DFT results

| crystal | symmetry | system | theory | remark | result |
|---|---|---|---|---|---|
| L12 Ni3Ge | Pm-3m, No. 221 | -0.8% uniaxial deformation along [111] | r²SCAN | - | lowest optical phonon at the zone centre (negative if imaginary) 169.9 cm⁻¹ |
| intermetallic TaHf2W3 | P4/mmm, No. 123 | - | HSE | - | lowest optical phonon at the zone centre (negative if imaginary) 52.00 cm⁻¹ |
| In2Ga2Sb3As | P3m1, No. 156 | (0001)-plane biaxial strain: -3% | r²SCAN | - | lowest optical phonon at the zone centre (negative if imaginary) 30.64 cm⁻¹ |
| potassium rhodium oxide (KRhO2) | P63/mmc, No. 194 | - | GGA-PBEsol | - | lowest optical phonon at the zone centre (negative if imaginary) 66.82 cm⁻¹; mean lattice thermal conductivity at 300 K 36.08 W/(m K); lattice thermal conductivity across the c axis at 300 K 50.17 W/(m K); lattice thermal conductivity along the c axis at 300 K 7.876 W/(m K); mean lattice thermal conductivity at 300 K with a single isotope of each element 37.62 W/(m K); mean electronic relative permittivity 6.769 |
| ruthenium cobalt lead oxide (RuCoPbO6) | P312, No. 149 | under an applied pressure of 6 GPa | GGA-PBEsol | doubtful | lowest optical phonon at the zone centre (negative if imaginary) 60.00 cm⁻¹ |
| Nb4B2SnSe | P-6m2, No. 187 | with the lattice vectors of Nb4B2SnS | GGA-PBEsol | - | lowest optical phonon at the zone centre (negative if imaginary) 99.11 cm⁻¹ |
| InPO4 | F-43m, No. 216 | - | SevenNet-0 (machine-learned potential) | - | lowest optical phonon at the zone centre (negative if imaginary) -114.9 cm⁻¹ |
| intermetallic NbCu3 | Fm-3m, No. 225 | - | PET-MAD-S 1.6 (machine-learned potential) | - | lowest optical phonon at the zone centre (negative if imaginary) 163.6 cm⁻¹ |
| intermetallic Ti3CuAl2 | Pm, No. 6 | - | GGA-PBEsol | - | lowest optical phonon at the zone centre (negative if imaginary) 77.38 cm⁻¹; electron-phonon coupling constant λ 0.481; electrons' mean free path at 300 K 4.202 nm |
| CrB-type YSi | Cmcm, No. 63 | uniaxial ε_[100] = +1.6%, ε⊥ = 0 | GGA-PBEsol | - | lowest optical phonon at the zone centre (negative if imaginary) 146.2 cm⁻¹ |
| Ga2TaAsO8 | Cmmm, No. 65 | (010)-plane biaxial strain: -2.4% | r²SCAN | - | lowest optical phonon at the zone centre (negative if imaginary) -93.05 cm⁻¹; mean electronic relative permittivity 4.361; long-wavelength refractive index (mean over directions) 2.088 |
| RhPdCuAl | F-43m | at 3 GPa | r²SCAN | - | lowest optical phonon at the zone centre (negative if imaginary) 185.5 cm⁻¹ |
| B1 YN | - | (001)-plane biaxial strain: +1.5% | HISS | - | lowest optical phonon at the zone centre (negative if imaginary) 194.7 cm⁻¹ |
| RbBC | P63/mmc, No. 194 | - | PET-MAD-S 1.6 (machine-learned potential) | - | lowest optical phonon at the zone centre (negative if imaginary) 73.69 cm⁻¹ |
| Rb3ClBr2 | P-3m1 | - | r²SCAN | - | lowest optical phonon at the zone centre (negative if imaginary) 48.70 cm⁻¹ |
| Al2PtPd | P4/mmm | - | HSE12s | - | lowest optical phonon at the zone centre (negative if imaginary) 70.40 cm⁻¹ |
| ordered Ta0.5Nb0.5As | Imm2, No. 44 | - | LDA | - | lowest optical phonon at the zone centre (negative if imaginary) 136.3 cm⁻¹ |
| Ti2ZnSn | I4/mmm | - | HSE12 | - | lowest optical phonon at the zone centre (negative if imaginary) 158.2 cm⁻¹ |
| YCuGa5 | P4/mmm | - | GGA-PBEsol | - | lowest optical phonon at the zone centre (negative if imaginary) 72.57 cm⁻¹; resistivity from phonons at 300 K (in the basal plane) 18.54 μΩ cm; resistivity from phonons at 300 K (along c) 26.34 μΩ cm; electron-phonon coupling constant λ 0.718; electrons' mean free path at 300 K 5.739 nm |
| gurimite (Ba3V2O8) | - | +0.75% uniaxial deformation along [1-100] | GGA-PBEsol | - | lowest optical phonon at the zone centre (negative if imaginary) 27.75 cm⁻¹; mean electronic relative permittivity 4.025; long-wavelength refractive index (mean over directions) 2.006 |
| gallium aluminum nitride (Ga2AlN3) | I-4m2, No. 119 | +1.6% uniaxial deformation along [110] | r²SCAN | - | lowest optical phonon at the zone centre (negative if imaginary) 179.4 cm⁻¹; mean lattice thermal conductivity at 300 K 119.6 W/(m K); lattice thermal conductivity across the c axis at 300 K 138.0 W/(m K); mean lattice thermal conductivity at 300 K with a single isotope of each element 131.0 W/(m K) |
| intermetallic HfIn5 | Cmmm, No. 65 | - | HSE | - | lowest optical phonon at the zone centre (negative if imaginary) 36.05 cm⁻¹ |
| ordered Cd0.6Hg0.4Se | I-4m2, No. 119 | -1% uniaxial deformation along [100] | r²SCAN | - | lowest optical phonon at the zone centre (negative if imaginary) 16.18 cm⁻¹ |
| WOF3 | Cmcm, No. 63 | - | r²SCAN+rVV10 | - | lowest optical phonon at the zone centre (negative if imaginary) 88.60 cm⁻¹ |
| SrGeP2O8 | C2/m | - | GGA-PBEsol | - | lowest optical phonon at the zone centre (negative if imaginary) 39.30 cm⁻¹; mean electronic relative permittivity 3.015; long-wavelength refractive index (mean over directions) 1.736 |
| copper scandium oxide (CuSc2O) | R3m, No. 160 | - | r²SCAN | - | lowest optical phonon at the zone centre (negative if imaginary) 146.2 cm⁻¹ |
| MgBiSbF12 | P1, No. 1 | (001)-plane biaxial strain: +3% | PET-OMat-S+D3(BJ) (machine-learned potential) | - | lowest optical phonon at the zone centre (negative if imaginary) 63.07 cm⁻¹ |
| RbHS | R3m, No. 160 | under an applied pressure of 3 GPa | r²SCAN | - | lowest optical phonon at the zone centre (negative if imaginary) 109.5 cm⁻¹; mean electronic relative permittivity 2.957; long-wavelength refractive index (mean over directions) 1.720; birefringence (extraordinary less ordinary index) -0.064 |
| L12 NbCo3 | - | - | MACE-MPA-0 (machine-learned potential) | - | lowest optical phonon at the zone centre (negative if imaginary) 149.3 cm⁻¹ |
| intermetallic TiMoPd | P4/nmm, No. 129 | with the lattice vectors of VMoPd | PET-OMAD-S (machine-learned potential) | - | lowest optical phonon at the zone centre (negative if imaginary) 106.2 cm⁻¹ |
| intermetallic CoAl5 | Pmmm, No. 47 | - | PET-OMat-S (machine-learned potential) | - | lowest optical phonon at the zone centre (negative if imaginary) 95.41 cm⁻¹ |
| ordered Mg0.4Zn0.6O | I4/mmm, No. 139 | (001)-plane biaxial strain: +3% | GGA-PBEsol | - | lowest optical phonon at the zone centre (negative if imaginary) 92.71 cm⁻¹ |